NbRu2Zn (space group P4/mmm) | r2SCAN | wavelength of the dip in reflectivity 440 nm | reflectance at the dip minimum 61 %
tetragonal La2MgGa4Al3 (space group P-4m2) | r2SCAN | wavelength of the dip in reflectivity 690 nm | reflectance at the dip minimum 57 %
monoclinic Mg2PtSn2 (space group C2/m) | r2SCAN | wavelength of the dip in reflectivity 540 nm | reflectance at the dip minimum 52 %
Co2FeAl (space group P4/mmm) | r2SCAN | wavelength of the dip in reflectivity 410 nm | reflectance at the dip minimum 49 %
tetragonal Sr2Pd4GeSb3 (space group P-4m2) | r2SCAN | wavelength of the dip in reflectivity 430 nm | reflectance at the dip minimum 21 %
trigonal LaMgPd2Ge2 (space group P-3m1) | r2SCAN | wavelength of the dip in reflectivity 580 nm | reflectance at the dip minimum 35 %
BaPtSn2 (space group R-3m) | r2SCAN | wavelength of the dip in reflectivity 520 nm | reflectance at the dip minimum 36 %
Y2MgSe3 (space group I4/mmm) | r2SCAN | wavelength of the dip in reflectivity 480 nm | reflectance at the dip minimum 12 %
trigonal Y4C (space group P-3m1) | r2SCAN | wavelength of the dip in reflectivity 450 nm | reflectance at the dip minimum 39 %
tetragonal Y2ScCu2 (space group P4/mbm) | r2SCAN | wavelength of the dip in reflectivity 470 nm | reflectance at the dip minimum 32 %
tetragonal YCu2Sn2 (space group P4/nmm) | r2SCAN | wavelength of the dip in reflectivity 740 nm | reflectance at the dip minimum 52 %
trigonal NiVTe (space group P-3m1) | r2SCAN+rVV10 | wavelength of the dip in reflectivity 720 nm | reflectance at the dip minimum 41 %
orthorhombic Ti5Rh6Au (space group Immm) | r2SCAN | wavelength of the dip in reflectivity 600 nm | reflectance at the dip minimum 51 %
orthorhombic CaCuAl2 (space group Cmcm) | r2SCAN | wavelength of the dip in reflectivity 670 nm | reflectance at the dip minimum 52 %
hexagonal ErZnTl (space group P63/mmc) | r2SCAN | wavelength of the dip in reflectivity 510 nm | reflectance at the dip minimum 47 %
tetragonal Ba2MgPt4Ga3 (space group P-4m2) | r2SCAN | wavelength of the dip in reflectivity 670 nm | reflectance at the dip minimum 56 %